- TcBaCl₆ (I4̄, No. 82): r2SCAN+rVV10 unit cell volume (16 atoms) 439.7 Å³
- ZnAuYLa (F4̄3m, No. 216): DFT-HSE06 unit cell volume 403.8 Å³, number of formula units Z 4
- B1 lithium chloride: PBE+D3 unit cell volume 132.2 Å³, number of atoms in the cell 8, volume per atom 16.52 Å³
- TiAlH6 (R-3): DFT-HSE06 unit cell volume (hexagonal axes) 187.8 Å³, number of formula units Z 3
- vanadium(II) phosphate (C2/m, No. 12): r2SCAN+U unit cell volume 1071 Å³, number of atoms in the cell 104, volume per atom 10.30 Å³
- TlCuPaTe3 (Cmcm): r2SCAN+rVV10 unit cell volume 746.4 Å³, number of atoms in the cell 24
- titanium trisulfide (P2₁/m, No. 11): r2SCAN+D3(BJ) unit cell volume 147.0 Å³, number of formula units Z 2, volume per atom 18.38 Å³
- GaB3N2P2 (P3m1): PBE+D3(BJ) unit cell volume (8 atoms) 93.39 Å³, volume per atom 11.67 Å³
- KSbSe₂ (P1̄, No. 2): revPBE unit cell volume 601.1 Å³, number of formula units Z 4
- MgAl2S4 (R-3m): r2SCAN+rVV10 unit cell volume (hexagonal axes) 430.9 Å³, number of formula units Z 3
- In₂Sc₂S (R3̄m, No. 166): r2SCAN+rVV10 unit cell volume (hexagonal axes) 334.1 Å³, number of formula units Z 3
- zinc-blende gallium nitride: Tersoff (force field) unit cell volume 91.03 Å³, number of formula units Z 4, volume per atom 11.38 Å³